Simulation summary

* C11H5F4NO (space group P-1): r²SCAN+rVV10 field gradient Vzz (O) -13.6 ×10²¹ V/m², field gradient's asymmetry (O) 0.52, quadrupole coupling size (O) 8.42 MHz, highest NQR line (O) 2.41 MHz, field gradient Vzz (N) -5.98 ×10²¹ V/m², field gradient's asymmetry (N) 0.33
* Ba3PrRhO6 (space group R-3c, No. 167): HSE06 (remark: 4f levels left out) calculated least direct gap 3.64 eV
* MgNb2Ni3 (space group P4/mmm): HSE06 lowest optical phonon at the zone centre (negative if imaginary) 95.16 cm⁻¹
* LaCuSb2 (101) (space group P4/nmm, No. 129), Sb-terminated, with CuSb beneath: r²SCAN+rVV10 outer atoms move out from slab middle (Sb) -0.03 Å
* C7H6Cl2O3S (space group P-1): r²SCAN+rVV10 electron density of states mass 9.1 m_e, effective density of conduction states at 300 K 6.8e+20 per cm³, distance to the next conduction band 0.01 eV, hole mass 7.6 m_e, hole density of states mass 8.1 m_e, effective density of valence states at 300 K 5.8e+20 per cm³
* C9H14AgN3O5 (space group P-1): r²SCAN+rVV10 volume 9.0 Å³/atom
* Bi5CuS8 (space group C2, No. 5): r²SCAN mean phonon frequency (Bi) 72 cm-1, mean phonon frequency (Cu) 101 cm-1, mean phonon frequency (S) 203 cm-1
* Ti2VO3(PO4) (space group P1, No. 1): r²SCAN+U and HSE06 static dielectric constant 11.3
* LuRh2Tl (space group Fm-3m, No. 225): r²SCAN density 13.71 g/cm³, energy above competing phases 20 meV/atom, cohesive energy 4.95 eV/atom, states at Fermi level 0.24 per eV per atom
* GdCo3Ga2 (space group P6/mmm, No. 191): r²SCAN field gradient Vzz (Ga) -9.75 ×10²¹ V/m², field gradient's asymmetry (Ga) 0.72, quadrupole coupling size (Ga) 40.3 MHz, highest NQR line (Ga) 21.8 MHz
* Au(O2)F4 (space group P-1, No. 2): HSE06 sizes of the largest moments within atomic spheres (O) 0.30 μB
* SrNiCuAu (space group Pm, No. 6), superlattice, 1/1 stacking: PBEsol (remark: doubtful: the average over energy may be far from the value at the Fermi level itself, and can even change the other way) density of states within about 0.4 eV of the Fermi level 0.546 states/eV per atom
* CaCu2O4 (space group I4_1/a, No. 88), iron-for-copper substitution (Fe_Cu): r²SCAN with HSE06 band edges zero phonon line (hole capture at charge 0) 1.62 eV, relaxation energy (hole capture at charge 0) 0.14 eV, emission peak if radiative (hole capture at charge 0) 1.49 eV, emission width at 300 K (hole capture at charge 0) 0.20 eV
* CaCdSn (space group P-62m, No. 189): r²SCAN field gradient Vzz (Ca) 1.60 ×10²¹ V/m², field gradient's asymmetry (Ca) 0.69, quadrupole coupling size (Ca) 1.58 MHz, highest NQR line (Ca) 0.321 MHz, field gradient Vzz (Cd) -3.49 ×10²¹ V/m², field gradient's asymmetry (Cd) 0.28
* Gd3MoO7 (011) (space group P2_12_12_1, No. 19), terminated by a half-occupied layer of O, with O, O, 2 O, 2 O, 3 Gd, 2 Mo, 3 Gd, 2 O, 2 O, O, O, 2 O and 2 O beneath and, on the other side, terminated by a half-occupied layer of O, with 2 O, O, 3 O, 2 Gd, Gd2Mo2, 2 Gd, 3 O, O, 2 O, 2 O and O beneath: r²SCAN+U mean surface energy 1.00 J/m², filled surface states above valence top 0.82 eV, mean tensile surface stress averaged over directions 1.8 N/m
* amorphous ZnO-SnO2-MgO (24 mol% SnO2 and 18 mol% MgO, balance ZnO): r²SCAN+rVV10 (remark: a learned potential made the glass) harmonic heat capacity (100 K) 0.211 J/(g K), harmonic heat capacity (150 K) 0.310 J/(g K), harmonic heat capacity (200 K) 0.387 J/(g K), harmonic heat capacity (250 K) 0.442 J/(g K), harmonic heat capacity (300 K) 0.482 J/(g K), harmonic heat capacity (400 K) 0.531 J/(g K)
* Y3Sc2InN6 (010) (space group Cmmm, No. 65), 21.3 Å thick layer: vdW-DF-cx (remark: doubtful: it includes the strain energy of another functional's geometry) surface energy 1.32 J/m2
* K2MgCl4 (101) (space group I4/mmm, No. 139), terminated by a half-occupied layer of Cl, with K beneath, from the bulk band edges: r²SCAN+rVV10 surface ionization energy 6.90 eV
* RbNbOBr4 (space group C2, No. 5): r²SCAN+rVV10 mean Bader basin volume (Rb) 26.6 Å³, mean Bader basin volume (Nb) 11.3 Å³, mean Bader basin volume (O) 15.2 Å³, mean Bader basin volume (Br) 35.8 Å³
* YSc2In3Se6 (space group C2/m): r²SCAN calculated band gap 0.57 eV
* InGa3Te3Se (space group P3m1, No. 156), +1.5% biaxial strain parallel to (0001): rVV10 lowest optical phonon at the zone centre (negative if imaginary) 16.58 cm⁻¹
* Sr8RhPdAu2 (space group P2/m, No. 10): r²SCAN volume 39.4 Å³/atom
* ScZr2FeCu2Al3 (space group Amm2, No. 38): r²SCAN states at the Fermi level 0.56 per eV per atom
* calcium dichromate (CaCr2O7) (space group P2_1, No. 4): r²SCAN static dielectric constant 6.0